Calculations on Ni2TiZr (P2_1/m) with r2SCAN meta-GGA yield a real relative permittivity (n² − k²) at 633 nm of 1.8 and an imaginary part of the dielectric function at 633 nm of 23. Calculations on SrZn2Ge2 (P4/nmm) with r2SCAN meta-GGA yield a real relative permittivity (n² − k²) at 633 nm of 13 and an imaginary part of the dielectric function at 633 nm of 17. With r2SCAN+rVV10, we obtain for Bi2Pd4Sr3 (C2/m) a real relative permittivity (n² − k²) at 633 nm of -1.5 and an imaginary part of the dielectric function at 633 nm of 17. With r2SCAN meta-GGA, we obtain for Pt4RhNb (Cmmm) an imaginary part of the dielectric function at 633 nm of 37. Calculations on PdCo3 (I4/mmm) with r2SCAN meta-GGA yield a real relative permittivity (n² − k²) at 633 nm of -11 and an imaginary part of the dielectric function at 633 nm of 24. With r2SCAN meta-GGA, we obtain for SrMgPdSn2 (P4/nmm) a real relative permittivity (n² − k²) at 633 nm of 1.7 and an imaginary part of the dielectric function at 633 nm of 11. Calculations on AlZn3Rh4 (P4/mmm) with r2SCAN meta-GGA yield a real relative permittivity (n² − k²) at 633 nm of -0.55 and an imaginary part of the dielectric function at 633 nm of 13. With r2SCAN meta-GGA, we obtain for Sn2AuPdBa (P4/nmm) a real relative permittivity (n² − k²) at 633 nm of -7.1 and an imaginary part of the dielectric function at 633 nm of 13. With r2SCAN meta-GGA, we obtain for MoGe (P2_13) a real relative permittivity (n² − k²) at 633 nm of 13 and an imaginary part of the dielectric function at 633 nm of 14. Calculations on PtNiZrSc (F-43m) with r2SCAN meta-GGA yield a real relative permittivity (n² − k²) at 633 nm of -2.3 and an imaginary part of the dielectric function at 633 nm of 10. Calculations on Ru4SmB4 (I4_1/acd) with r2SCAN meta-GGA yield a real relative permittivity (n² − k²) at 633 nm of 5.6 and an imaginary part of the dielectric function at 633 nm of 29. Calculations on Zr4Zn3Al (P4/mmm) with r2SCAN meta-GGA yield a real relative permittivity (n² − k²) at 633 nm of -1.1 and an imaginary part of the dielectric function at 633 nm of 19.